| crystal | space group | system | functional | κ_L along a [W m⁻¹ K⁻¹] | LTC along the b-axis [W m⁻¹ K⁻¹] | LTC along the c-axis [W m⁻¹ K⁻¹] |
|---|---|---|---|---|---|---|
| Ag2GeMgS4 | I-4 | 300 K | r2SCAN | 0.71 | 0.71 | 0.60 |